Computed values

r²SCAN run on SbNO (space group Cc, monoclinic) finished: unit cell volume (12 atoms) = 241.4 Å³, volume per atom = 20.12 Å³
r²SCAN run on Ca5CuSi3 (space group P63/mcm, hexagonal) finished: unit cell volume = 449.1 Å³, number of atoms in the cell = 18, volume per atom = 24.95 Å³
GGA-PBE run on Ga2MoO6 (space group P42/mnm, tetragonal) finished: volume of the unit cell (18 atoms) = 192.8 Å³
r²SCAN run on Y2BeO4 (space group Fddd, orthorhombic) finished: cell volume V (Z = 8) = 687.1 Å³
GGA-PBE run on layered perovskite SRO214 finished: unit cell volume = 194.7 Å³, number of atoms in the cell = 14
rSCAN run on MgPb3Zn2Te6 (space group P3m1, trigonal) finished: unit-cell volume = 447.3 Å³, number of formula units Z = 1, volume per atom = 37.27 Å³
LDA run on rock salt tantalum(IV) carbide (space group Fm-3m, cubic) finished: volume of the conventional unit cell (8 atoms) = 85.84 Å³, volume per atom = 10.73 Å³
r²SCAN+rVV10 run on Y2RuPdZn (space group Imm2, orthorhombic) finished: conventional cell volume (10 atoms) = 199.4 Å³
r²SCAN run on KBePO4 (space group Pna21) finished: cell volume (28 atoms) = 349.7 Å³, volume per atom = 12.49 Å³
PET-OMat-S (machine-learned potential) run on Hf2N2Se (space group P-3m1, trigonal) finished: unit cell volume (Z = 1) = 75.58 Å³
r²SCAN run on AuCoSn2 (space group P3m1) finished: unit cell volume = 233.2 Å³, number of atoms in the cell = 12
r²SCAN+rVV10 run on ReF5 (rhenium(V) fluoride) (space group C2/c, monoclinic) finished: volume of the unit cell (Z = 4) = 311.5 Å³
GGA-PBEsol run on CuAuZnGeSe4 (space group I-4, tetragonal) finished: cell volume V = 363.3 Å³, number of atoms in the cell = 16
r²SCAN run on V2Mn3CoGe2 (space group R3m, rhombohedral) finished: volume of the unit cell (hexagonal axes, Z = 3) = 276.7 Å³, volume per atom = 11.53 Å³
r²SCAN+rVV10 run on Rb2KScI6 (space group Fm-3m, cubic) finished: unit cell volume (Z = 4) = 1824 Å³
r²SCAN run on Zr16PtAs15 (space group Im-3m, cubic) finished: volume of the unit cell = 1304 Å³, number of formula units Z = 2
r²SCAN run on PbCd2ZnSe4 (space group Cm, monoclinic) finished: conventional cell volume = 462.0 Å³, number of formula units Z = 2
r²SCAN run on LiZrIn2 (space group Fm-3m, cubic) finished: volume of the conventional unit cell (Z = 4) = 339.7 Å³, volume per atom = 21.23 Å³
revPBE run on PtSe2 (space group P-3m1) (remark: it relaxed far from the starting structure) finished: conventional cell volume = 107.5 Å³, number of formula units Z = 1
GFN1-xTB (tight binding) run on Ge7Si (space group C2/m) finished: conventional cell volume = 769.4 Å³, number of formula units Z = 4, volume per atom = 24.04 Å³
rVV10 run on ZrWNb2N4 (space group P3m1) finished: conventional cell volume = 90.52 Å³, number of formula units Z = 1
GGA-PBE run on Tl3TaS4 (space group P63) finished: cell volume (16 atoms) = 624.2 Å³, volume per atom = 39.01 Å³
PET-MAD-S 1.6 (machine-learned potential) run on Cd3Be3Se5Te (space group P3m1, trigonal) finished: unit-cell volume (Z = 1) = 284.8 Å³
PET-MAD-S 1.6 (machine-learned potential) run on AlB4As5 (space group R3m) finished: conventional cell volume (hexagonal axes) = 460.5 Å³, number of formula units Z = 3, volume per atom = 15.35 Å³